DFT results

| compound | space group | method | mean lattice thermal conductivity with one isotope of each element at 300 K by the Boltzmann equation in HSE06 [W/(m K)] |
|---|---|---|---|
| BiNdO2Br2 | P4mm | HSE06+D3 | 3.54 |